Calculated properties

Formula & Space group & Theory & Unscreened plasma frequency [eV] & √⟨v_F²⟩ [×10⁵ m/s] & ρ0 × λ [×10⁻¹⁶ Ω m²] & Minimum plasma energy ħω_p [eV] & Highest plasma frequency ωp in any direction [eV] & Best-axis ρλ [×10⁻¹⁶ Ω m²] \\
\hline
Zr3Co2Si4 & C2/m, monoclinic & r2SCAN & 1.76 & 2.54 & 43.1 & 1.48 & 1.91 & 38.6 \\